Bi6S2Te7 (C2/m) by GW (G0W0@r2SCAN) → calculated energy band gap 0.73 eV
Ba₃Cu₂AgO₆ (C2/m) by PBEsol+DMFT → calculated energy band gap 0.00 eV
VTa2Si2 (P4/mbm) by PBEsol → calculated energy band gap 0.00 eV
Zr₂Ni₂SnSb (I4̄2d) by HSE06 → calculated energy band gap 0.00 eV
Cd₄Se₂STe (P1), ordered P1 structure with 80% unlike-atom pairs by HSE06@PBE → calculated energy band gap 1.33 eV
Os3Al2Ge3 (P-4n2) by HSE06 → calculated energy band gap 1.31 eV
C₄H₁₄CdCl₄N₂ (P2₁/c) by HSE06 → calculated energy band gap 4.89 eV
AgCuAl₂S₂Te₂ (C2) by optPBE-vdW → calculated energy band gap 0.89 eV
NbVC (P4/nmm) by HSE06 → calculated energy band gap 0.00 eV
Pb2CeMnO6 (C2/m) by HSE06 → calculated energy band gap 2.58 eV
CsMgBr₃ (cesium magnesium bromide) (P6₃/mmc) by LDA → calculated energy band gap 3.74 eV
BiGaZrO₅ (Pbam) by r2SCAN+rVV10 → calculated energy band gap 2.98 eV